DFT results

Formula	Symmetry	Functional	Result
NaTl	Fd-3m	r2SCAN	states at Fermi level with spin-orbit coupling 0.18 per eV per atom
La2Ni4Sn3Sb	P-4m2	r2SCAN	states at Fermi level with spin-orbit coupling 0.58 per eV per atom
orthorhombic C2La7Sn3	Cmmm	r2SCAN	states at Fermi level with spin-orbit coupling 0.55 per eV per atom
hexagonal CuIr2Mg3Y3	P-62m	r2SCAN	states at Fermi level with spin-orbit coupling 0.61 per eV per atom; cohesive energy with spin-orbit coupling 4.32 eV/atom
tetragonal BaGaSn3	I4mm	r2SCAN	states at Fermi level with spin-orbit coupling 0.37 per eV per atom
La4AuPTe2	P2/m	r2SCAN+rVV10	states at Fermi level with spin-orbit coupling 0.76 per eV per atom
tetragonal In6IrMg2Sc2	P4/mmm	r2SCAN	states at Fermi level with spin-orbit coupling 0.33 per eV per atom
monoclinic Au5In2	C2/m	r2SCAN	states at Fermi level with spin-orbit coupling 0.28 per eV per atom